First-principles data

Crystal & Space group & Method & Conventional cell volume [Å³] & Number of atoms in the cell \\
\hline
TaNb2WO8 & Cmm2 & r2SCAN meta-GGA & 280.1 & 24 \\